Calculated properties

Q: What does the study of adsorption in HSE06 (starting from r2SCAN+rVV10's structures) give for the (100) surface of ZnTe (space group P42/mnm) (slab: large)?
A: The adsorption energy of CO by HSE06 is -0.10 eV.

Task: estimate the the study of adsorption in HSE06 (starting from r2SCAN+rVV10's structures) result for the (010) surface of Nb6I13F (space group Aea2, No. 41) (slab: large).
Answer: adsorption energy of CO by HSE06 -0.65 eV